Calculated properties

Within DFT-r2SCAN, Mo and V on each other's sites in V5Mo4Mn (P4/mmm) (charge: 0) is found to have an energy to exchange two nearby atoms of 0.14 eV.

One hafnium and one selenium atom with their lattice sites swapped in hafnium triselenide (P2_1/m) (charge: 0) was studied in r2SCAN+rVV10 (remark: ends as another defect, in which an exchanged atom lies far from the site that it was given), where its energy to exchange two nearby atoms equals 3.46 eV.

Within DFT-r2SCAN, Ga and Ru on each other's sites in RuGa3 (P42/mnm) (charge: 0) is found to have an energy to exchange two nearby atoms of 3.95 eV.

One hafnium and one nickel atom with their lattice sites swapped in HfNi5 (F-43m) (charge: 0) was studied in DFT-r2SCAN, where its energy to exchange two nearby atoms equals 2.02 eV.

One boron and one magnesium atom with their lattice sites swapped in magnesium heptaboride (Imma) (charge: 0) was studied in DFT-r2SCAN (remark: ends as another defect, in which an exchanged atom lies far from the site that it was given), where its energy to exchange two nearby atoms equals 4.15 eV.

Within DFT-r2SCAN, one boron and one hafnium atom with their lattice sites swapped in FeB-type hafnium monoboride (charge: 0) (remark: ends as another defect, in which an exchanged atom lies far from the site that it was given) is found to have an energy to exchange two nearby atoms of 8.47 eV.

Al and V on each other's sites in AlV3O9 (C2/c) (charge: 0) was studied in DFT-r2SCAN, where its energy to exchange two nearby atoms equals 1.82 eV.

Within r2SCAN+U, Fe and Zn on each other's sites in ZnFeSn2O6 (P1) (charge: 0) is found to have an energy to exchange two nearby atoms of 0.00 eV.

Within DFT-r2SCAN, one boron and one magnesium atom with their lattice sites swapped in Mg2B25 (P-4n2) (charge: 0) (remark: ends as another defect, in which an exchanged atom lies far from the site that it was given) is found to have an energy to exchange two nearby atoms of 3.91 eV.

One gadolinium and one titanium atom with their lattice sites swapped in gadolinium titanate (Fd-3m) (charge: 0) was studied in DFT-r2SCAN, where its energy to exchange two nearby atoms equals 1.89 eV.

Within DFT-r2SCAN, one iridium and one tellurium atom with their lattice sites swapped in iridium ditelluride (C2/m) (charge: 0) is found to have an energy to exchange two nearby atoms of 4.02 eV.

Within DFT-r2SCAN, one copper and one ruthenium atom with their lattice sites swapped in calcium copper ruthenate (Im-3) (charge: 0) is found to have an energy to exchange two nearby atoms of 1.70 eV.